- Pt3Te2 (C2/c): hybrid DFT (HSE06) computed band gap 0.00 eV
- Tb2O2Se (P-3m1): DFT (r2SCAN) mean Bader charge (Tb) 2.08 e, mean Bader charge (O) -1.41 e, mean Bader charge (Se) -1.34 e
- LaZnAl11O19 (P63mc): hybrid DFT (HSE06) electronic permittivity 3.24, refractive index 1.80, birefringence 0.003, reflectance below the gap 0.081, electronic polarisability 30.4 Å³ per formula unit
- MgPt5As (P4/mmm): DFT (r2SCAN) shear modulus 78.1 GPa, Young's modulus 208 GPa, Poisson ratio 0.33, density 16.1 g/cm³, hydrostatic bulk modulus 202 GPa, universal anisotropy index 0.29
- Ba2Cu3O5 (Cmmm), for T = 600 K: DFT (r2SCAN) frequency below which heat is carried (50%) 61 cm-1, frequency below which heat is carried (90%) 231 cm-1
- Sr2ZrIrO6 (C2/m): r²SCAN+D3(BJ) magnetic moment 0.10 μB/atom
- BaPaPN4 (P21/m): DFT (r2SCAN) field gradient Vzz (Ba) 10.5 ×10²¹ V/m², field gradient's asymmetry (Ba) 0.92, quadrupole coupling size (Ba) 60.2 MHz, highest NQR line (Ba) 34.0 MHz, field gradient Vzz (Pa) 39.3 ×10²¹ V/m², field gradient's asymmetry (Pa) 0.24
- Mg3Zn3S5Se (P3m1): B1WC computed band gap 2.93 eV
- Hf3Zr2Se10, neutral Se vacancy (site 3 of 5) in a sheet, 30-atom cell: optB86b-vdW (remark: doubtful: the moment doesn't fit the electron count, so bands are partly filled on this k-mesh) net spin moment of the cell 0.667 μB, largest spin moment on one atom 0.065 μB
- C2H12Fe2N2O10P2 (P21/c): r²SCAN+U+rVV10 shifted to the HSE06 gap onset of direct absorption at 1 per μm 3.82 eV, computed onset above band gap 0.04 eV, onset of direct absorption at 10 per μm 4.34 eV, direct absorption at 589 nm 0.00 per μm, efficiency of an ideal solar cell 0.5 μm thick by direct absorption 0.2 %
- CaCu2In5 (Immm): DFT (r2SCAN) reflectance (450 nm) 69 %, reflectance (550 nm) 73 %, reflectance (633 nm) 74 %, reflectance (650 nm) 74 %
- Pd5BiSe2, two-dimensional crystal: DFT (r2SCAN) work function 4.89 eV
- rhombohedral LaOF (R-3m), N on O's site: r²SCAN with HSE06 band edges transition level above valence band (+3/+2) 1.17 eV, transition level below conduction band (+3/+2) 4.68 eV, transition level above valence band (0/-1) 2.14 eV, transition level below conduction band (0/-1) 3.71 eV
- SrSiNb2O8 (C2/m): hybrid DFT (HSE06) density 4.082 g/cm³, mean distance to the nearest neighbour 1.841 Å, lattice constant a 8.785 Å, lattice constant b 5.637 Å, lattice constant c 7.057 Å, β of the conventional cell 90.53 °
- C12H11CdN5O6 (P-1): hybrid DFT (HSE06) computed band gap 4.47 eV
- Sr2CaI6 (C2/m), two-dimensional crystal, 2L: rVV10 cleavage energy 0.22 J/m2
- P31c Si3N4(10-10) on Pmmm KAuO2(001): r²SCAN+rVV10 work of separation 1.47 J/m², shortest distance across 1.60 Å, interface dipole 4.03 eV
- orthorhombic potassium cuprate(III) (010) covered by tetragonal niobium phosphide (001): r²SCAN+rVV10 shortest distance across 1.75 Å
- ordered Sn0.25Si0.25Ge0.5 (P-4m2), under biaxial strain of -0.75% in the (001) plane: hybrid DFT (HSE06) computed band gap 0.64 eV
- CaIrAl4As2 (R-3m): DFT (r2SCAN) bulk modulus 82 GPa
- Cd2SnMgO4 (Imm2): DFT (r2SCAN) formation energy -1.41 eV/atom
- La5Pd2Al (I4/mcm): DFT (r2SCAN) mean Bader charge (La) 1.01 e, mean Bader charge (Pd) -1.65 e, mean Bader charge (Al) -1.77 e
- HfIr3B4 (P63/m): r²SCAN + spin-orbit coupling (remark: The undoped crystal's own electrons and holes change the coefficient by 10 μV/K or more up to 10²¹ per cm³ at 300 K, up to 10²¹ at 600 K and up to 10²¹ at 900 K, and the second set's often at heavier doping and lower temperature too. Those values, of which some even have their sign reversed, hang on the overlap, and on giving electrons and holes the same relaxation time. r2SCAN can close a real gap. HSE06 gives these bands no gap) undoped conductivity over relaxation time (a, 300 K) 97 ×10¹⁸ per Ω m s, undoped conductivity over relaxation time (a, 600 K) 88 ×10¹⁸ per Ω m s, undoped conductivity over relaxation time (a, 900 K) 81 ×10¹⁸ per Ω m s, undoped conductivity over relaxation time (c, 300 K) 290 ×10¹⁸ per Ω m s, undoped conductivity over relaxation time (c, 600 K) 270 ×10¹⁸ per Ω m s, undoped conductivity over relaxation time (c, 900 K) 250 ×10¹⁸ per Ω m s
- orthorhombic tetraindium triselenide (010) covered by tetragonal BaNb4O6(001): r²SCAN+rVV10 (remark: this method failed a lab check: work of separation) work of separation 0.55 J/m²